Simulation summary

crystal; space group; method; result
NdPdSb; P63/mmc; r2SCAN meta-GGA; "volume of the unit cell 146.5 Å³; number of atoms in the cell 6"
w-BN; P63mc; CHGNet 0.3.0+D3(BJ) (machine-learned potential); "unit-cell volume 23.52 Å³; number of atoms in the cell 4"
Pt2GdO4; I41/a; r2SCAN meta-GGA; cell volume V (28 atoms) 344.4 Å³
brookite (titanium dioxide); -; SevenNet-l3i5 (machine-learned potential); "volume of the unit cell (Z = 8) 264.8 Å³; volume per atom 11.03 Å³"
Ir7Ru2C; R3m; r2SCAN meta-GGA; "unit cell volume (hexagonal axes) 397.2 Å³; number of formula units Z 3"
TaAs2; I4/mmm; PET-OMAD-S (machine-learned potential); "unit-cell volume 98.54 Å³; number of formula units Z 2; volume per atom 16.42 Å³"
C30H36Br2N2O4; P-1; rVV10; "conventional cell volume 677.6 Å³; number of atoms in the cell 74"
TaGe2; I4/mmm; HISS+SOC; "conventional cell volume 94.81 Å³; number of formula units Z 2"